PBE gives rock-salt CaS a cell volume of 186.2 Å³, a number of atoms in the cell of 8 and a volume per atom of 23.27 Å³.